{"formula": "AuCuSn2", "sg": "Pnnm", "xc": "PBEsol", "cell volume V (Z = 2) [Å³]": 163.9}
{"formula": "MoP", "sg": "Cmcm", "xc": "r2SCAN", "cell volume V [Å³]": 112.0, "number of formula units Z": 4}
{"formula": "Y6P2SbAs3", "sg": "Cm", "xc": "PBEsol", "cell volume (Z = 2) [Å³]": 573.8}
{"formula": "Cd2HgS3", "sg": "Imm2", "xc": "PBEsol", "volume of the unit cell (12 atoms) [Å³]": 300.5}
{"formula": "Heusler Co2VSi", "xc": "PBE", "unit cell volume [Å³]": 182.4, "number of atoms in the cell": 16}
{"formula": "Ca3Zn2Si4", "sg": "C2/m", "xc": "r²SCAN+rVV10", "unit-cell volume [Å³]": 372.4, "number of atoms in the cell": 18, "volume per atom [Å³]": 20.69}
{"formula": "RuCoAl2", "sg": "I4/mmm", "xc": "PBEsol", "unit cell volume (16 atoms) [Å³]": 196.6}
{"formula": "Sc2MgO", "sg": "P63/mmc", "xc": "r²SCAN+rVV10", "unit cell volume [Å³]": 138.1, "number of atoms in the cell": 8, "volume per atom [Å³]": 17.26}
{"formula": "PbWS4", "sg": "P1", "xc": "BEEF-vdW", "volume of the conventional unit cell (Z = 1) [Å³]": 147.7}
{"formula": "Rh3Sn4", "sg": "C2/m", "xc": "SevenNet-l3i5 (machine-learned potential)", "unit cell volume [Å³]": 285.8, "number of atoms in the cell": 14}
{"formula": "ThCr2Si2-type BaRu2As2", "sg": "I4/mmm", "xc": "PBE", "unit cell volume (Z = 2) [Å³]": 218.1, "volume per atom [Å³]": 21.81}
{"formula": "Hf5Ga2C3", "sg": "R-3m", "xc": "HSE06", "unit cell volume (hexagonal axes, 30 atoms) [Å³]": 467.5}
{"formula": "Ni12AlSi3", "sg": "P4/mmm", "xc": "MACE-MPA-0 (machine-learned potential)", "volume of the conventional unit cell (Z = 1) [Å³]": 174.4}
{"formula": "α-Zr", "sg": "P63/mmc", "xc": "MEAM (force field)", "conventional cell volume (2 atoms) [Å³]": 46.33, "volume per atom [Å³]": 23.17}
{"formula": "defect chalcopyrite CdGa2Se4", "xc": "HSE06+D3", "unit cell volume [Å³]": 346.2, "number of formula units Z": 2}
{"formula": "ordered Sr0.5Ca2.5Ga2As4", "sg": "C2", "xc": "PET-MAD-S 1.6 (machine-learned potential)", "unit cell volume (36 atoms) [Å³]": 893.3}
{"formula": "LuPd2Sn", "sg": "Fm-3m", "xc": "LDA", "volume of the conventional unit cell [Å³]": 281.4, "number of atoms in the cell": 16}
{"formula": "Pb2Si6C7Ge", "sg": "R3m", "xc": "r2SCAN", "volume of the unit cell (hexagonal axes) [Å³]": 638.7, "number of atoms in the cell": 48}
{"formula": "Zr3AsS5", "sg": "C2/m", "xc": "r²SCAN+rVV10", "cell volume V (Z = 4) [Å³]": 827.3}
{"formula": "InSbSe2", "sg": "R-3m", "xc": "r²SCAN+rVV10", "conventional cell volume (hexagonal axes) [Å³]": 319.8, "number of atoms in the cell": 12}
{"formula": "Ba5Ru2O9(O2)", "sg": "C2/c", "xc": "r2SCAN", "unit-cell volume (Z = 4) [Å³]": 1116}
{"formula": "MoNiB2", "sg": "P21/m", "xc": "MACE-MPA-0 (machine-learned potential)", "cell volume V (8 atoms) [Å³]": 73.89, "volume per atom [Å³]": 9.236}
{"formula": "Na4SeS", "sg": "P4/mmm", "xc": "LDA", "unit cell volume [Å³]": 138.4, "number of formula units Z": 1}
{"formula": "half-Heusler LuNiSb", "sg": "F-43m", "xc": "r²SCAN+rVV10", "unit cell volume [Å³]": 238.1, "number of atoms in the cell": 12, "volume per atom [Å³]": 19.84}
{"formula": "Mo4Se3Te5", "sg": "Pm", "xc": "rev-vdW-DF2", "cell volume [Å³]": 293.9, "number of formula units Z": 1}
{"formula": "NaS", "sg": "R3m", "xc": "PBEsol", "unit cell volume (hexagonal axes) [Å³]": 268.2, "number of atoms in the cell": 12, "volume per atom [Å³]": 22.35}
{"formula": "okayamalite (Ca2B2SiO7)", "xc": "MACE-MPA-0 (machine-learned potential)", "cell volume [Å³]": 251.0, "number of atoms in the cell": 24}
{"formula": "Cs4Na4PoTe3", "sg": "I4mm", "xc": "HSE06", "volume of the conventional unit cell [Å³]": 993.2, "number of atoms in the cell": 24, "volume per atom [Å³]": 41.38}
{"formula": "Hg2SeTe", "sg": "R3m", "xc": "PBE+D3(BJ)", "unit cell volume (hexagonal axes) [Å³]": 388.0, "number of formula units Z": 3, "volume per atom [Å³]": 32.33}
{"formula": "BiSbSe3", "sg": "Cm", "xc": "PBE+D3(BJ)", "conventional cell volume (20 atoms) [Å³]": 535.2}
{"formula": "Y2MnInC", "sg": "P4/mmm", "xc": "r2SCAN", "unit-cell volume (5 atoms) [Å³]": 101.0}
{"formula": "CsFeF6", "sg": "R-3", "xc": "WC", "unit cell volume (hexagonal axes, 24 atoms) [Å³]": 398.6}